RuPt₂Al₃ intermetallic (P4/mmm, No. 123) was studied in vdW-DF3-opt1, where its volume of the unit cell equals 84.35 Å³, its number of formula units Z equals 1 and its volume per atom equals 14.06 Å³.
Within r2SCAN+rVV10, the indium zirconium telluride InZr₂Te₄ (P2/m, No. 10) is found to have a volume of the unit cell (7 atoms) of 231.3 Å³.
AgCo₃ intermetallic (Pm3̄m, No. 221) was studied in EAM (force field), where its volume of the unit cell equals 51.56 Å³ and its number of formula units Z equals 1.
Within DFT (r2SCAN), TiNiCuSn (F-43m) is found to have a volume of the unit cell of 231.0 Å³, a number of formula units Z of 4 and a volume per atom of 14.44 Å³.
Within PET-OMat-S+D3(BJ) (machine-learned potential), Ti₃Si₃N₈ (P6̄, No. 174) is found to have a volume of the unit cell of 169.2 Å³ and a number of formula units Z of 1.
Within hybrid DFT (HSE06), L12 Cu₃Al is found to have a volume of the unit cell of 49.91 Å³ and a number of formula units Z of 1.
BaTa₂O₃(AsO₄)₂ (R32, No. 155) was studied in DFT (PBEsol), where its volume of the unit cell (hexagonal axes) equals 701.3 Å³ and its number of atoms in the cell equals 48.
Pb2ZrTiO6 (P4/mmm) was studied in AM05 (remark: doubtful), where its volume of the unit cell (10 atoms) equals 130.8 Å³ and its volume per atom equals 13.08 Å³.
Ta₂ReSbS₆ (C2/m, No. 12) was studied in optB86b-vdW, where its volume of the unit cell (Z = 4) equals 801.6 Å³.
Within DFT (r2SCAN), Li₂Eu₂H₅F (P4/mmm, No. 123) is found to have a volume of the unit cell of 105.4 Å³ and a number of formula units Z of 1.
Within CHGNet 0.3.0 (machine-learned potential), the sodium niobium sulfide NaNbS₂ (P6₃/mmc, No. 194) is found to have a volume of the unit cell (8 atoms) of 144.5 Å³ and a volume per atom of 18.07 Å³.
Within MACE-MPA-0 (machine-learned potential), Ga₂AsSb (P3m1, No. 156) is found to have a volume of the unit cell of 107.4 Å³ and a number of formula units Z of 1.